DFT results

We ran MACE-MPA-0 (machine-learned potential) on LuAlSi2 in P-3m1, No. 164 and found that its formation enthalpy is -0.40 eV atom⁻¹.
When Rb3LiHg2F9 in P-3m1, No. 164 is calculated with HSE06 hybrid DFT, the calculated single-spin-channel band gap is 4.42 eV.
We ran HSE06 hybrid DFT on Ca4CrCo2C5 in C2/m, No. 12 and found that its calculated Eg is 0.00 eV.
When PtO2 (platinum(IV) oxide) in R-3m, No. 166 is calculated with r2SCAN+rVV10, the conduction-band density-of-states effective mass is 4.4 m_e, the effective density of states for electrons at T = 300 K is 2.3e+20 cm⁻³, the spacing of the two lowest CBs is 1.21 eV, the hole effective mass mh* is 3.0 m_e, the hole density-of-states effective mass is 9.2 m_e and the VB effective density of states at 300 K is 7e+20 cm⁻³.
When the (110) face of LiInGe2O6 in C2/c, No. 15 is calculated with r2SCAN meta-GGA, the surface energy γ is 0.89 J m⁻².
When CsRbTiO3 in C2/c, No. 15 is calculated with r2SCAN meta-GGA, the formation enthalpy is -2.58 eV atom⁻¹.
When NbVO5 in P4, No. 75 is calculated with r2SCAN+rVV10, the formation enthalpy is -2.72 eV atom⁻¹.
When epsilon-Fe2N-type divanadium carbide is calculated with r2SCAN meta-GGA, the net spin moment is 0.00 μ_B/atom.